DFT results

β-calcium metasilicate (P-1), native O interstitial (O(i)) by r2SCAN → binding energy E_b of one inserted O atom -1.17 eV, relaxation volume of one O interstitial 1.9 Å³, Δμ_tot of the cell upon incorporation of a single O atom 0.00 Bohr magnetons
YHf3N4 (P63/mmc), interstitial O by r2SCAN → binding energy E_b of one inserted O atom 2.25 eV, relaxation volume of one O interstitial 11.7 Å³, Δμ_tot of the cell upon incorporation of a single O atom 0.00 Bohr magnetons